When CuMgMo2N3 (P-6m2) is calculated with r2SCAN meta-GGA (remark: the magnetic order is undecided), the maximum on-site magnetic moment is 0.19 μB, the volume magnetization μ_0M is 0.08 T, the magnitude of the spin polarisation P at the Fermi energy is 42 % and the energy of the lowest non-ferromagnetic order relative to the ferromagnetic state is 0.0 meV per magnetic atom.